Calculations on Ag3Bi3ZrSe8 (R-3m) with r2SCAN+rVV10 yield an electron effective mass of 0.24 electron masses.
Calculations on hexagonal strontium beryllium oxide SrBe3O4 (P-62c) (300 K) with DFT (r2SCAN) yield a lattice thermal conductivity (a) of 9.5 W/(m K), a lattice thermal conductivity (b) of 9.5 W/(m K) and a lattice thermal conductivity (c) of 9.0 W/(m K).
Calculations on rhombohedral Sr2NiRh intermetallic (R3m) with r2SCAN+rVV10 yield a shear modulus of 11.4 GPa, a Young's modulus of 30.2 GPa, a Poisson ratio of 0.32, a density of 4.65 g/cm³, a hydrostatic bulk modulus of 25.0 GPa and a universal anisotropy index of 6.5.
With DFT (r2SCAN), we obtain for orthorhombic Y3Ni3Zn8 intermetallic (Immm) a mean Bader charge (Y) of 1.67 e, a mean Bader charge (Ni) of -0.59 e and a mean Bader charge (Zn) of -0.40 e.